{"compound": "C15 LaRh₂", "method": "vdW-DF3-opt1", "lowest optical phonon frequency at Γ (imaginary shown as negative) [1/cm]": 62.28}
{"compound": "glassy Si₄₈H₂₈C₁₈N₆ (ρ = 1.951 g/cm³)", "method": "r2SCAN+rVV10", "remark": "a learned potential made the glass; the alloy has partly unmixed", "isotropic pressure [GPa]": -2.2}